Computed values

* C4H4N8 (#14), 4 GPa: HSE06+D3(BJ) (remark: doubtful) harmonic mean of the directional hole effective masses 2.271 m₀
* Mg3ZnSe4 (#215), Mg on the Zn site (Mg_Zn), growth conditions giving the lowest defect formation energy: r²SCAN+rVV10 with HSE06 band edges formation energy with the Fermi level at midgap -0.08 eV
* chromium oxybromide (#59): r²SCAN+U+rVV10 magnetic polarization J 0.67 T
* TbH2Br (#166): r²SCAN+rVV10 (remark: 4f levels left out) energy above the convex hull 0.0 meV atom⁻¹, density 6.37 g cm⁻³
* Ag2Rh3O8 (#12): r2SCAN NN Rh–O separation 1.94 Å, NN Ag–O separation 2.20 Å
* HfFe4Ni (#216): PBEsol+DMFT largest paramagnetic-state d-shell local moment at long times 1.346 Bohr magnetons, maximum instantaneous local moment of a d shell 2.156 Bohr magnetons, effective mass enhancement 3.064
* CeRu2Si2 (#139): r2SCAN magnetic moment on the cerium atom 0.83 Bohr magnetons
* α-GaGeTe(0001)/orthorhombic BaTiO3(100) junction: r²SCAN+rVV10 separation work 0.35 J m-2, shortest interatomic distance across the interface 3.26 Å, interface dipole Δ -0.27 eV